Within PBE0, La substituting for Sc (next to 6 C) in ScAl2CNO (R-3m) (1 in 6) is found to have a calculated largest gap near EF of 1.474 eV and a calculated E_gap (HOMO-LUMO) of 1.474 eV.